Computed values

Cd3O2S in Cmcm by HSE06 → calculated smallest direct gap 1.65 eV, density 6.15 g/cc
LiHg₂In₂ in #139 by r²SCAN+rVV10 → solar-weighted absorptance of a planar surface 17 %, plasmonic quality factor −ε1/ε2 at 633 nm 1.50, R at 633 nm 83 %, T_vis (daylight, 10 nm thick film) 15 %, difference in reflectivity between polarization directions at a wavelength of 633 nm 8 points, intermediate principal plasma energy normalized to the largest 1